DFT results

We ran r²SCAN on SnIn$_{4}$Mg$_{3}$ (#12) and found that its plasma frequency is 7.38 eV, its rms Fermi velocity is 10.9 ×10⁵ m/s, its resistivity times mean free path is 10.6 ×10⁻¹⁶ Ω m², its lowest plasma frequency is 6.37 eV, its highest plasma frequency is 8.09 eV and its resistivity times mean free path along best axis is 9.40 ×10⁻¹⁶ Ω m².

When SbTeS$_{2}$ (#1) (at the lattice parameters of AsTeS$_{2}$) is calculated with rVV10, the mean distance to the nearest neighbour is 2.492 Å and the mean distance from the Sb site to its 3 nearest neighbours is 2.533 Å.

We ran r²SCAN on tricopper silicide (Cu$_{3}$Si) (#25) and found that its interband ε2 (0.5 eV) is 18, its interband ε2 (0.75 eV) is 22, its interband ε2 (1 eV) is 22, its interband ε2 (1.25 eV) is 29, its interband ε2 (1.5 eV) is 32 and its interband ε2 (2 eV) is 16.

We ran HSE06 on NbFeLi$_{4}$O$_{6}$ (#5) and found that its theoretical band gap is 3.8 eV.

When CsCl$_{2}$F (#123) is calculated with r2SCAN+rVV10 shifted to the HSE06 gap, the refractive index at 589 nm (across c) is 1.51 and the refractive index at 589 nm (along c) is 2.25.

We ran r2SCAN+rVV10 on B2 AlSc (#221) and found that its volume is 19 Å³ per atom.

When amorphous Si61Bi39 oxide is calculated with r2SCAN+rVV10 (remark: a learned potential made the glass; this method failed its lab check; its conductivities tend to be low), the Allen-Feldman thermal conductivity (100 K) is 0.267 W/(m K), the Allen-Feldman thermal conductivity (150 K) is 0.346 W/(m K), the Allen-Feldman thermal conductivity (200 K) is 0.402 W/(m K), the Allen-Feldman thermal conductivity (250 K) is 0.445 W/(m K), the Allen-Feldman thermal conductivity (400 K) is 0.524 W/(m K) and the Allen-Feldman thermal conductivity (500 K) is 0.554 W/(m K).

We ran r²SCAN on Zn$_{5}$TiZr$_{6}$ (#65) and found that its resistivity times mean free path along worst axis is 36.0 ×10⁻¹⁶ Ω m².

We ran r2SCAN+rVV10 on RbRhNpSe3 (P21/m) and found that its theoretical band gap is 0.0 eV.

When InAgNi$_{2}$ (#123) is calculated with GGA-PBEsol, the lowest optical phonon at the zone centre (negative if imaginary) is 104.6 cm⁻¹.

When ZrMnY$_{2}$S$_{6}$ (#146) (moments aligned in the same direction) is calculated with PBEsol+SOC, the theoretical band gap is 0.8 eV.

When Pd$_{2}$Sc$_{3}$Y (#26) is calculated with r²SCAN, the colour CIELAB (L*) is 75, the colour CIELAB (a*) is 3, the colour CIELAB (b*) is 7 and the colour CIELAB (C*) is 7.

We ran r²SCAN on MoTi$_{2}$ (#139) and found that its volume is 16 Å³ per atom.

We ran HSE06 on indium replacing zinc (InZn) (site 2 of 3) in Zn$_{3}$Cd$_{3}$Se$_{2}$Te$_{4}$ (#156) (site fraction 1/9) (remark: doubtful: it includes the strain energy of another functional's geometry) and found that its substitution energy is 1.4 eV.

When Ag$_{3}$IrSc$_{4}$ (#166) is calculated with r²SCAN, the mean Bader charge (Sc) is 1.57 e, the mean Bader charge (Ir) is -2.45 e and the mean Bader charge (Ag) is -1.28 e.

When fluorine replacing oxygen (FO) in Sc$_{2}$Se$_{3}$O$_{10}$ (#14) (position 4e, fractional coordinates 0.23, 0.53, 0.48, with the crystal's decomposition phases as atomic reservoirs) is calculated with r2SCAN with HSE06 band edges, the formation energy with Fermi level in mid gap is 1.69 eV.

We ran r²SCAN on T2-MgAl2C2 (P-3m1) and found that its bulk modulus is 143 GPa.

When Ca$_{2}$SrAs$_{2}$ (#164) ((0001) plane strained biaxially by +1.2%) is calculated with PBEsol+D3(BJ), the mean electronic relative permittivity is 7.513, the long-wavelength refractive index (mean over directions) is 2.741 and the birefringence (extraordinary less ordinary index) is 0.115.

When Au$_{5}$Ca$_{6}$ (#71) is calculated with r²SCAN, the plasma frequency is 3.88 eV, the rms Fermi velocity is 4.53 ×10⁵ m/s, the resistivity times mean free path is 16.5 ×10⁻¹⁶ Ω m², the lowest plasma frequency is 3.24 eV, the highest plasma frequency is 4.70 eV and the resistivity times mean free path along best axis is 13.0 ×10⁻¹⁶ Ω m².

When Fe$_{8}$Mo$_{3}$Ta (#156) is calculated with r²SCAN, the field gradient Vzz (Ta) is -0.27 ×10²¹ V/m², the field gradient's asymmetry (Ta) is 0.00, the quadrupole coupling size (Ta) is 20.6 MHz and the highest NQR line (Ta) is 4.41 MHz.

We ran SevenNet-0 (machine-learned potential) on Nb$_{6}$CN$_{2}$ (#162) and found that its bulk modulus is 256 GPa.

When Ni$_{2}$Th$_{4}$C$_{5}$ (#10) is calculated with r²SCAN, the energy of formation is -0.4 eV per atom.

When AlAgI$_{4}$ (#82) is calculated with r2SCAN+rVV10, the theoretical least direct gap is 3.53 eV and the theoretical band gap with spin-orbit coupling is 3.26 eV.

When Ru2Mo3N5 (P-6m2) is calculated with HSE06, the density of states within about 0.2 eV of the Fermi level is 0.537 states/eV per atom.